CsIrO$_4$ (space group C2/c)
functional: r2SCAN
V/N: 20 Å³/atom

rhombohedral Sr$_3$P$_2$O$_8$ (01$\bar{1}$2) covered by trigonal silica (10$\bar{1}$0), coincidence cell 2
functional: r2SCAN+rVV10
d$_{min}$ (film–substrate): 1.66 angstrom

Au$_2$GeSe$_3$ (space group P31m)
functional: r2SCAN
remark: doubtful: it includes the strain energy of another functional's geometry
ΔE$_f$: 0.0 eV per atom

manganese disilicide (space group P4/mmm), (100)-oriented surface, top layer 2 Si, then Mn
functional: r2SCAN
vacuum work function: 3.9 eV

Ba$_3$CrSn$_2$O$_9$ (space group C2/m)
functional: r2SCAN+U
m$_e$*: 4.20 mₑ

ScPdSn (space group P63mc)
functional: PBEsol
frequency of the lowest Γ-point optical mode (negative values denote imaginary frequencies): 78.50 cm-1

pyrite-type zinc disulfide, at the r2SCAN geometry
functional: G0W0 from r2SCAN
computed band-gap energy: 2.7 eV
experiment: band gap 2.7 eV

TiTaNb$_3$C$_4$ (space group Cm)
functional: PBEsol
computed band-gap energy: 0.0 eV

CsHoZnTe$_3$ (space group Cmcm), N$_{Te}$ center, 8f position, fractional coordinates 0, 0.38, 0.56, synthesis conditions most favouring the defect
functional: r2SCAN+rVV10 with HSE06 band edges
remark: further charges may be stable
formation energy (E$_F$ = E$_g$/2): 1.41 eV

CrIr$_5$As (space group P4/mmm), in the unit cell of CrPt$_5$As
functional: PBEsol+DMFT
largest screened d-shell local moment in the paramagnetic phase: 0.649 Bohr magnetons
largest instantaneous d-shell magnetic moment: 2.135 Bohr magnetons
quasiparticle mass enhancement 1/Z: 1.292

alpha-NbO2 (space group I41/a), -0.5% biaxial strain in the (001) plane
functional: HSE06
frequency of the lowest Γ-point optical mode (negative values denote imaginary frequencies): 74.43 cm-1

Sr$_3$Rh$_2$Pd$_2$Sb$_4$ (space group P$\bar{3}$m1)
functional: r2SCAN+rVV10
EFG tensor eigenvalue V$_{zz}$ for Rh: 1.22 ×10²¹ V/m²
EFG asymmetry parameter η at the Rh site: 0.00
EFG tensor eigenvalue V$_{zz}$ for Pd: 5.57 ×10²¹ V/m²
EFG asymmetry parameter η at the Pd site: 0.00
abs(C$_Q$) for Pd: 88.9 MHz
Pd NQR frequency ν$_{NQR}$ (highest line): 26.7 MHz

ScGa$_2$N$_3$ (space group Amm2), in the unit cell of ScAl$_2$N$_3$
functional: PBEsol
m$_e$*: 0.18 mₑ

C$_{20}$H$_{38}$N$_2$O$_8$ (space group P$\bar{1}$)
functional: r2SCAN+rVV10
shear modulus: 6.4 GPa
E-modulus: 16.5 GPa
Poisson's ratio (μ): 0.29
crystal density: 1.38 g/cm3
bulk modulus: 12.7 GPa
elastic anisotropy index Aᵁ: 1.1

FePt$_4$ (space group I4/m)
functional: r2SCAN
V/N: 15 Å³/atom

vanadium triiodide, 2D slab
functional: r2SCAN+rVV10
remark: doubtful
vacuum work function: 5.7 eV

CrMnAsF (space group Pmmn)
functional: r2SCAN+rVV10
maximum local moment m$_{max}$: 3.96 Bohr magnetons
saturation magnetic polarisation J$_s$: 0.00 T
magnitude of the spin polarization at the Fermi level: 0.00 %
energy by which FM order is favored over the best competing order: -207 meV per magnetic atom

Ca$_7$HfN$_6$ (space group Ibam)
functional: r2SCAN shifted to the HSE06 gap
computed absorption edge offset above E$_g$: 0.48 eV
direct-transition absorption onset at α = 10 × 10⁴ cm⁻¹: 3.36 eV
α$_{direct}$ at λ = 589 nm: 0.00 per μm
ideal PCE at 0.5 μm absorber thickness (direct transitions only): 9.6 %

PtSi$_2$ (space group Pnnm)
functional: r2SCAN
interband part of Im ε(ω) at a photon energy of 3 eV: 20
interband part of Im ε(ω) at a photon energy of 5 eV: 13

Nb3Sb2Te5 (space group I-43m), F on Te's site, site 12d at 0.25 0.5 0, in the growth that favours it most
functional: r2SCAN with HSE06 band edges
remark: further charges may be stable
E$_f$(q = 0, E$_F$ = E$_{VBM}$): 2.19 eV
E$_f$(q = -1, E$_F$ = E$_{VBM}$): 3.21 eV

Y$_4$Mg$_5$Co$_2$ (space group P2/m)
functional: r2SCAN
V/N: 25 Å³/atom

AgMnIO$_6$ (space group P312)
functional: r2SCAN
first-neighbor distance r(I–O): 1.90 angstrom
first-neighbor distance r(Mn–O): 1.91 angstrom
first-neighbor distance r(Ag–O): 2.43 angstrom

RbYCuCl$_5$ (space group C2/c)
functional: HSE06
computed band-gap energy: 3.9 eV

CdBrCl$_2$ (space group P$\bar{1}$)
functional: HSE06
computed band-gap energy: 2.7 eV